Calculated properties

Formula & Functional & Remark & Density ρ of the insulating film [g/cm^3] & Insulator's high-frequency relative permittivity ε∞ \\
\hline
a-Hf0.7Nb0.3O2.15/4H-SiC & r2SCAN & a learned potential made the glass & 6.939 & 4.020 \\
a-Zr0.9Zn0.1O1.38N0.35/Si & r2SCAN & a learned potential made the glass; this method failed its lab check & 5.403 & 5.216 \\
a-Sc0.6Zr0.4O1.7/4H-SiC & r2SCAN & a learned potential made the glass & 4.376 & 4.329 \\
amorphous BeO on GaN & r2SCAN & a learned potential made the glass & 2.38 & 2.65 \\